Computed values

Formula; Space group; Functional; vF,rms [×10⁵ m/s]; Plasma frequency along the direction where it is highest [eV]
Sc3PtN; Cmcm; r²SCAN; 2.88; 3.43